Computed values

monoclinic Rb4HCl2Br in P2/m, #10, +1% [100] uniaxial strain by G0W0+BSE (remark: doubtful: the k-points may have missed a band edge, or a crossing of bands) -> exciton binding energy (lowest direct state) 1.440 eV
rhombohedral LiAuBr2 in R-3m, #166 by G0W0+BSE -> exciton binding energy (lowest direct state) 1.047 eV, 589 nm refractive index with excitonic contributions included 1.979
trigonal H2As2ZrO6 in P-3m1, #164, in the H2P2ZrO6 lattice by HSE06+BSE -> exciton binding energy (lowest direct state) 0.962 eV, 589 nm refractive index with excitonic contributions included 1.911
rhombohedral Li7TaO6 in R3, #146, ε_biax = -1.5% in the (11-20) plane by HSE06+BSE -> exciton binding energy (lowest direct state) 1.878 eV, lowest bright exciton energy 4.852 eV, 589 nm refractive index with excitonic contributions included 1.953
tetragonal Na2LiSbSe4 in I-4, #82 by HSE06+BSE -> exciton binding energy (lowest direct state) 0.590 eV
tetragonal KAlSiO4 in I-4, #82 by HSE06+BSE -> exciton binding energy (lowest direct state) 1.087 eV, 589 nm refractive index with excitonic contributions included 1.593 [measured: KAlSiO4 (kaliophilite): refractive index = 1.532 (at 589 nm)]
Sc3O4Br in P4/mmm, on the lattice of Lu3O4Br by HSE06+BSE -> exciton binding energy (lowest direct state) 0.539 eV, 589 nm refractive index with excitonic contributions included 2.176
tetragonal Ba2ZnF6 in I4/mmm, #139, ε_biax = -3% in the (110) plane by HSE06+BSE -> exciton binding energy (lowest direct state) 1.447 eV, lowest bright exciton energy 7.177 eV, 589 nm refractive index with excitonic contributions included 1.633
monoclinic Nb2SnO6 in C2/m, #12 by HSE06+BSE -> exciton binding energy (lowest direct state) 0.391 eV, lowest bright exciton energy 2.822 eV, 589 nm refractive index with excitonic contributions included 2.550
hexagonal CsSrCO3F in P-6m2, #187, ε_biax = +0.75% in the (11-20) plane by HSE06+BSE -> exciton binding energy (lowest direct state) 1.898 eV, 589 nm refractive index with excitonic contributions included 1.658
triclinic C6H8Al2O4 in P-1, #2, uniaxial [001] strain of +2%, laterally clamped by G0W0+BSE -> exciton binding energy (lowest direct state) 1.399 eV, lowest bright exciton energy 4.435 eV, 589 nm refractive index with excitonic contributions included 1.766
rhombohedral RbBrCl2 in R-3m, #166, ε_biax = -2% in the (0001) plane by G0W0+BSE -> exciton binding energy (lowest direct state) 2.605 eV, lowest bright exciton energy 4.327 eV, 589 nm refractive index with excitonic contributions included 1.870
BaSrICl3 in R3m by HSE06+BSE -> exciton binding energy (lowest direct state) 0.759 eV, lowest bright exciton energy 5.101 eV, 589 nm refractive index with excitonic contributions included 1.922
orthorhombic CaZr2TeO8 in Cmmm, #65, ε_biax = -3% in the (001) plane by HSE06+BSE -> exciton binding energy (lowest direct state) 0.746 eV, 589 nm refractive index with excitonic contributions included 2.046
monoclinic C2H12F6N6Ti in C2/m, #12, ε_biax = +1.2% in the (001) plane by G0W0+BSE (remark: doubtful: the cells may be in different spin or electronic states, so their differences needn't come from the stated change) -> exciton binding energy (lowest direct state) 1.604 eV
MgCl2, sheet, -0.5% biaxial strain in its plane by HSE06+BSE -> exciton binding energy (lowest direct state) 1.839 eV, lowest bright exciton energy 5.677 eV